Simulation summary

[rVV10] MnCd2Cl6 (space group P-31m): formation energy from the elements = -1.26 eV per atom